crystal  space group  functional  remark  result
LiLuTe2  P-3m1, #164  r2SCAN  -  volume of the unit cell (16 atoms) 444.6 Å³
γ-silicon nitride  Fd-3m, #227  PBE  -  volume of the unit cell (56 atoms) 473.4 Å³; volume per atom 8.454 Å³
Ca2AsH  P-3m1  B3PW91  -  volume of the unit cell 103.6 Å³; number of atoms in the cell 4
ScNi  Pm-3m  r2SCAN  -  volume of the unit cell 31.24 Å³; number of formula units Z 1
Hg2Cd3S4Se  R3m, #160  Stillinger-Weber (force field)  -  volume of the unit cell (hexagonal axes) 765.7 Å³; number of formula units Z 3
AcIr3Ga2  P6/mmm  r2SCAN  -  volume of the unit cell (6 atoms) 108.9 Å³
Pt3PdCoNiGe6  Pm, #6  MACE-MPA-0 (machine-learned potential)  -  volume of the unit cell 183.0 Å³; number of formula units Z 1; volume per atom 15.25 Å³
YbOs2P2  I4/mmm, #139  r2SCAN  -  volume of the unit cell (Z = 2) 157.2 Å³; volume per atom 15.72 Å³
MgO  Fm-3m  rev-vdW-DF2  -  volume of the unit cell (Z = 4) 75.25 Å³
Rb3TaO8  I-42m  MACE-MPA-0 (machine-learned potential)  -  volume of the unit cell 428.1 Å³; number of atoms in the cell 24
NiFe  R-3m, #166  PBEsol  -  volume of the unit cell (hexagonal axes) 65.06 Å³; number of formula units Z 3
PdIr3Co6  Pm, #6  PBEsol  -  volume of the unit cell (10 atoms) 122.1 Å³; volume per atom 12.21 Å³
AuInTeSe  R3m, #160  r2SCAN  -  volume of the unit cell (hexagonal axes) 294.3 Å³; number of atoms in the cell 12
alpha′-Ag3In  Pm-3m  SevenNet-0 (machine-learned potential)  -  volume of the unit cell (4 atoms) 76.13 Å³
Bi2In2Te5  P-3m1, #164  r2SCAN+rVV10  -  volume of the unit cell 292.3 Å³; number of atoms in the cell 9
Ti3TaNb2GeSi2  Imm2  PBEsol  -  volume of the unit cell 564.5 Å³; number of atoms in the cell 36
TiNbRu2  P4/mmm, #123  PBE  -  volume of the unit cell 60.92 Å³; number of formula units Z 1; volume per atom 15.23 Å³
Li7Hf14N18  P-31m, #162  r2SCAN  -  volume of the unit cell 423.1 Å³; number of formula units Z 1
TiCu4Ag  F-43m  r2SCAN  -  volume of the unit cell 315.8 Å³; number of atoms in the cell 24; volume per atom 13.16 Å³
Lu3ScO6  R-3, #148  r2SCAN  -  volume of the unit cell (hexagonal axes) 802.2 Å³; number of atoms in the cell 60
Nb2Ir3Co3  P-6m2, #187  r2SCAN  -  volume of the unit cell 110.3 Å³; number of formula units Z 1; volume per atom 13.79 Å³
CuZn3O4  Cm, #8  SevenNet-l3i5 (machine-learned potential)  -  volume of the unit cell (Z = 2) 196.8 Å³
LiNbO3-type lithium osmate  R3c, #161  PBEsol  -  volume of the unit cell (hexagonal axes, Z = 6) 292.1 Å³
Hg3AsS4Cl  P63mc  B3LYP  it relaxed far from the starting structure  volume of the unit cell 539.6 Å³; number of atoms in the cell 18
alpha-SrSiO3  C2/c  BLYP  -  volume of the unit cell (Z = 12) 945.0 Å³; volume per atom 15.75 Å³
Sr4CaO5  R-3m, #166  r2SCAN  -  volume of the unit cell (hexagonal axes) 494.1 Å³; number of formula units Z 3
ordered Cd0.25Hg0.75S0.5Te0.5  R3m, #160  Stillinger-Weber (force field)  -  volume of the unit cell (hexagonal axes) 698.5 Å³; number of atoms in the cell 24
InGa3As3Sb  P3m1  LDA  -  volume of the unit cell 201.0 Å³; number of atoms in the cell 8; volume per atom 25.12 Å³
Mn2Mo3O8  P63mc, #186  revTPSS  -  volume of the unit cell (26 atoms) 296.1 Å³
Cs2BaZnCdS4  Cm, #8  r2SCAN  -  volume of the unit cell 565.2 Å³; number of atoms in the cell 18
Zn2Ge2N3Cl3  R3, #146  PBEsol  -  volume of the unit cell (hexagonal axes) 434.5 Å³; number of formula units Z 3
ScIrPt2  P4/mmm, #123  r2SCAN  -  volume of the unit cell (4 atoms) 61.76 Å³